Computed values

[optB88-vdW] cubic Cr4TaTi in F-43m: conventional cell volume (24 atoms) = 323.0 Å³
[r2SCAN+SOC] tetragonal AlTa2W in P4/mmm: unit-cell volume = 67.07 Å³, number of formula units Z = 1
[PBEsol] K2Cd3Ga3 in R3m: unit cell volume (hexagonal axes) = 564.0 Å³, number of atoms in the cell = 24, volume per atom = 23.50 Å³
[HISS] tulameenite (CuFePt2): cell volume = 56.31 Å³, number of atoms in the cell = 4